Simulation summary

## trigonal Ti6In2O (P-3m1, trigonal)
MACE-MPA-0 (machine-learned potential) results
volume of the conventional unit cell (9 atoms): 147.2 Å³

## monoclinic rhodium silicide (P2_1/c, monoclinic)
optB88-vdW results
volume of the conventional unit cell (Z = 4): 109.3 Å³

## monoclinic iron tetrafluoride (C2/c, monoclinic)
r²SCAN+U results
volume of the conventional unit cell: 995.2 Å³
number of atoms in the cell: 80

## AlGeTe2 (R-3m)
DFT-PBEsol results
unit cell volume (hexagonal axes, 12 atoms): 297.8 Å³

## monoclinic InAlO3 (Cm, monoclinic)
SevenNet-0 (machine-learned potential) results
unit-cell volume: 236.7 Å³
number of formula units Z: 4

## tetragonal CaMgIn (P4/nmm, tetragonal)
MACE-MPA-0 (machine-learned potential) results
unit cell volume (6 atoms): 171.3 Å³

## GaAlN2 (Pmc21)
DFT (r2SCAN) results
unit cell volume: 87.25 Å³
number of atoms in the cell: 8
volume per atom: 10.91 Å³

## cubic Hf3Sn (Pm-3m, cubic)
DFT (r2SCAN) results
volume of the conventional unit cell: 85.81 Å³
number of formula units Z: 1
volume per atom: 21.45 Å³

## NaMg2AlSe4 (I-42m)
DFT (r2SCAN) results
unit-cell volume (Z = 2): 420.3 Å³
volume per atom: 26.27 Å³

## monoclinic NaNpWO4(SO4) (C2, monoclinic)
DFT (r2SCAN) results
conventional cell volume: 311.0 Å³
number of formula units Z: 2
volume per atom: 12.96 Å³

## Ba3RhNbO7 (I4mm)
DFT-PBEsol results
cell volume: 352.1 Å³
number of formula units Z: 2
volume per atom: 14.67 Å³

## cubic CsRbKSb (F-43m, cubic)
DFT (r2SCAN) results
volume of the unit cell: 679.9 Å³
number of atoms in the cell: 16

## orthorhombic YGaAl2N4 (Pmm2, orthorhombic)
r²SCAN+SOC results
conventional cell volume: 98.48 Å³
number of atoms in the cell: 8
volume per atom: 12.31 Å³

## tetragonal RePN4 (I-4, tetragonal)
DFT (r2SCAN) results
unit cell volume (12 atoms): 228.2 Å³

## monoclinic HfSSe (P2_1/m, monoclinic)
rVV10 results
unit cell volume: 146.5 Å³
number of atoms in the cell: 6
volume per atom: 24.42 Å³

## trigonal Al2CS (P-3m1, trigonal)
r²SCAN+rVV10 results
volume of the conventional unit cell: 123.1 Å³
number of formula units Z: 2

## tetragonal iron monophosphide (I4_1md, tetragonal)
hybrid DFT (HSE06) results
remark: doubtful
unit cell volume: 95.84 Å³
number of atoms in the cell: 8

## CuHg(SeO3)2 (P21/c)
BEEF-vdW results
unit-cell volume (40 atoms): 655.6 Å³

## monoclinic Mo6C5 (C2/m, monoclinic)
DFT (LDA) results
volume of the unit cell (Z = 2): 240.1 Å³

## triclinic C8H8O2S2 (P-1, triclinic)
r²SCAN+D3(BJ) results
unit cell volume: 202.7 Å³
number of formula units Z: 1
volume per atom: 10.13 Å³

## tetragonal ZrZnAl2 (P4/mmm, tetragonal)
optPBE-vdW results
cell volume V (4 atoms): 68.64 Å³

## monoclinic Cd2BrCl5 (C2, monoclinic)
DFT-PBEsol results
unit cell volume: 534.3 Å³
number of formula units Z: 2

## hexagonal BaRh2Cu3 (P6/mmm, hexagonal)
hybrid DFT (HSE06) results
unit cell volume (6 atoms): 100.6 Å³

## trigonal Al6N4PAs (P3m1, trigonal)
SevenNet-0 (machine-learned potential) results
remark: doubtful: it relaxed to a cell whose proportions differ from the given one's by over 8%
unit-cell volume: 159.0 Å³
number of formula units Z: 1

## monoclinic Cd3Zn3S4Se2 (Cm, monoclinic)
r²SCANh results
unit cell volume: 558.7 Å³
number of atoms in the cell: 24

## ZnMnSe2 (R3m)
DFT-PBE results
cell volume V (hexagonal axes, 12 atoms): 296.0 Å³
volume per atom: 24.66 Å³

## rhombohedral BiInAsSb (R3m, rhombohedral)
DFT-PBE results
cell volume V (hexagonal axes, Z = 3): 344.0 Å³
volume per atom: 28.67 Å³

## trigonal BHS (P3m1, trigonal)
DFT (r2SCAN) results
unit cell volume (3 atoms): 40.68 Å³

## tetragonal LiRhPdAs (P4/nmm, tetragonal)
DFT (r2SCAN) results
unit-cell volume: 108.5 Å³
number of atoms in the cell: 8

## monoclinic copper germanium sulfide
revPBE+D3 results
unit cell volume (24 atoms): 426.5 Å³
volume per atom: 17.77 Å³

## trigonal InAlAs2 (P3m1, trigonal)
PET-OMat-S (machine-learned potential) results
volume of the unit cell (16 atoms): 423.3 Å³
volume per atom: 26.45 Å³

## Tl2BiInS4 (R-3m)
DFT (r2SCAN) results
unit cell volume (hexagonal axes): 618.2 Å³
number of atoms in the cell: 24
volume per atom: 25.76 Å³